{"formula": "Co₂Pd₂Ni", "sg": "R3m", "xc": "r2SCAN", "remark": "another spin order may be lower", "total spin moment [μB/formula unit]": 4.98}
{"formula": "Cs₄Bi₅Se₁₀", "sg": "C2/m", "xc": "r2SCAN+rVV10", "total spin moment [μB/formula unit]": 0.00}
{"formula": "BaYNiO₄", "sg": "P1̄", "xc": "r2SCAN+U", "remark": "the magnetic order is undecided", "total spin moment [μB/formula unit]": 1.00}
{"formula": "half-Heusler CoMnTe", "xc": "PBE", "total spin moment [μB/formula unit]": 4.00}
{"formula": "Ag₁₁Sb", "sg": "R3̄m", "xc": "r2SCAN", "total spin moment [μB/formula unit]": 0.00}
{"formula": "Ti₃AgAu₂Al₃", "sg": "Cmcm", "xc": "r2SCAN", "remark": "the magnetic order is undecided", "total spin moment [μB/formula unit]": 0.00}
{"formula": "La₄Mg₅", "sg": "I4/mmm", "xc": "r2SCAN", "total spin moment [μB/formula unit]": 0.00}
{"formula": "Hf₆CN₅", "sg": "C2/m", "xc": "r2SCAN", "total spin moment [μB/formula unit]": 0.00}
{"formula": "HfMn₆SiP₃", "sg": "P6̄m2", "xc": "PBE", "remark": "another spin order may be lower", "total spin moment [μB/formula unit]": 7.83}
{"formula": "SrTh4V6O24", "sg": "C2", "xc": "r2SCAN+U", "total spin moment [μB/formula unit]": 0.00}
{"formula": "Mg8FeMo15O32", "sg": "R-3m", "xc": "r2SCAN+U", "total spin moment [μB/formula unit]": 2.00}
{"formula": "α-cadmium chromate", "xc": "r2SCAN+rVV10", "total spin moment [μB/formula unit]": 0.00}
{"formula": "rhombohedral antimony telluride", "xc": "r2SCAN+D4", "total spin moment [μB/formula unit]": 0.00}
{"formula": "Ag₂InBO₄", "sg": "I4̄", "xc": "r2SCAN", "total spin moment [μB/formula unit]": 0.00}
{"formula": "Cu₂GaAlTe₄", "sg": "I4̄2m", "xc": "HSE06", "total spin moment [μB/formula unit]": 0.00}
{"formula": "LuFeC₂", "sg": "P4/nmm", "xc": "OFR2", "remark": "another spin order may be lower", "total spin moment [μB/formula unit]": 0.86}
{"formula": "CdSnAs2", "sg": "P-4m2", "xc": "r2SCAN+rVV10", "total spin moment [μB/formula unit]": 0.00}
{"formula": "LiSn₄Te₇", "sg": "P3̄m1", "xc": "r2SCAN+rVV10", "total spin moment [μB/formula unit]": 0.00}
{"formula": "AuCu3-type ScGa₃", "xc": "r2SCAN", "total spin moment [μB/formula unit]": 0.00}
{"formula": "antiperovskite Fe₃NiN", "xc": "revTPSS", "total spin moment [μB/formula unit]": 8.10}
{"formula": "magnesium chloride", "sg": "I4̄2d", "xc": "r2SCAN+rVV10", "total spin moment [μB/formula unit]": 0.00}
{"formula": "NdMo₂SiC", "sg": "Cmcm", "xc": "PBE", "remark": "4f moments left out", "total spin moment [μB/formula unit]": 0.00}
{"formula": "Mg₂ZnMn₃O₈", "sg": "C2/m", "xc": "r2SCAN", "remark": "the magnetic order is undecided", "total spin moment [μB/formula unit]": 0.00}
{"formula": "ScAl₄", "sg": "Cmmm", "xc": "r2SCAN", "total spin moment [μB/formula unit]": 0.00}